We ran r2SCAN on NiPd₂Cu₂Au [P4/mmm] and found that its energy of formation is -0.05 eV/atom.

We ran HSE06 on RbBiS₂ [R3m] and found that its energy of formation is -0.77 eV/atom.

When Ti₃SeS₅ [R3] is calculated with r2SCAN+D3(BJ), the energy of formation is -1.54 eV/atom.

When NbTiGe [I4/mmm] is calculated with PBEsol, the energy of formation is -0.57 eV/atom.

When CdS₂O₆F₂ [P-3] is calculated with r2SCAN+rVV10, the energy of formation is -1.66 eV/atom.

When K₃Ag₃As₂ [R-3m] is calculated with r2SCAN-L, the energy of formation is -0.42 eV/atom.

We ran r2SCAN on half-Heusler ScPtSb and found that its energy of formation is -1.31 eV/atom.

When BaSb₂S₄ [Cc] is calculated with r2SCAN+rVV10, the energy of formation is -0.93 eV/atom.

We ran r2SCAN on Ru₃OsGa₄Al₄ [C2] and found that its energy of formation is -0.58 eV/atom.

When Hf4GaC2 [P63/mmc] is calculated with r2SCAN, the energy of formation is -0.79 eV/atom.

When (O2)Mn2F9 [C2/c] is calculated with r2SCAN+U+rVV10, the energy of formation is -1.96 eV/atom.

When Mg₃La [P6₃/mmc] is calculated with HSE06 (remark: doubtful: it includes the strain energy of another functional's geometry), the energy of formation is -0.14 eV/atom. In the lab, Mg3La (Fm-3m) shows a formation enthalpy of -12.9 kcal/mol (298 K).

When BaAu₂Si [Pm] is calculated with r2SCAN, the energy of formation is -0.58 eV/atom.

We ran HSE06 on SrTaNO₂ [Ima2] and found that its energy of formation is -2.52 eV/atom.

When KTi2PbO6 [C2/c] is calculated with PBEsol, the energy of formation is -2.39 eV/atom.

We ran PBEsol on Zn₄CdS₃Te₂ [P1] and found that its energy of formation is -0.59 eV/atom.